With Boltzmann equation in r2SCAN, we obtain for K2NaNi3H9 (R-3m) (remark: without scattering by spins) a ratio of the best direction's lattice thermal conductivity to the worst's at 300 K by the Boltzmann equation in r2SCAN of 1.87, a lattice thermal conductivity in its worst direction at 300 K by the Boltzmann equation in r2SCAN of 6.51 W/(m K) and a mean lattice thermal conductivity in r2SCAN at 300 K of 8.39 W/(m K).